According to SevenNet-0 (machine-learned potential), AlHfPt5 (P4/mmm) has a wavenumber of the lowest-lying optical phonon at the Brillouin zone centre (negative if imaginary) of 65.06 1/cm.
At the DFT-r2SCAN level, Y6Co2Au (Immm) shows a V/N of 25 Å³ per atom.
According to r2SCAN+rVV10, DyKS2 (R-3m) has a conduction-band density-of-states effective mass of 1.4 m_0, an effective DOS N_c (T = 300 K) of 4e+19 per cm³, a CB1–CB2 separation of 2.63 eV, a m_h* of 0.84 m_0, a m_h* (DOS) of 1.7 m_0 and an effective density of states at the valence band edge at 300 K of 5.3e+19 per cm³.
At the DFT-r2SCAN level, AlRu2Zr (P4/mmm) shows a magnitude of e²qQ/h at the Zr site of 5.93 MHz, a highest zero-field quadrupole resonance frequency of the Zr nuclei of 1.78 MHz, a V_zz at the Al nucleus of -1.03 ×10²¹ V/m², an Al quadrupolar asymmetry parameter η_Q of 0.00, a magnitude of e²qQ/h at the Al site of 3.64 MHz and a highest zero-field quadrupole resonance frequency of the Al nuclei of 1.09 MHz.